Computed values

Within r2SCAN+rVV10, Na2MgSn in P63/mmc is found to have a max(⟨me*⟩, ⟨mh*⟩) of 0.52 m₀ and a contrast in directionality between electrons and holes of 6.7. cubic CdO2 in Pa-3 was studied in r2SCAN, where its max(⟨me*⟩, ⟨mh*⟩) equals 2.51 m₀ and its ratio of the larger to the smaller of the average electron and hole effective masses equals 2.03. Within r2SCAN, AgI in F-43m is found to have a max(⟨me*⟩, ⟨mh*⟩) of 0.86 m₀. CsGeAs3O6 in R3 was studied in r2SCAN, where its max(⟨me*⟩, ⟨mh*⟩) equals 1.80 m₀ and its ratio of the larger to the smaller of the average electron and hole effective masses equals 1.13.